K3Ho2ErSe6 (C2/m, no. 12); r²SCAN+rVV10; energy offset between the first and second valence bands 0.00 eV
Ti2Pd2AlSb (I-42d, no. 122); DFT-r2SCAN; energy offset between the first and second valence bands 0.00 eV
Mg3(AsO4)2 (Cmce, no. 64); DFT-r2SCAN; energy offset between the first and second valence bands 0.00 eV
RbTlTiO3 (Cmcm, no. 63); DFT-r2SCAN; energy offset between the first and second valence bands 0.00 eV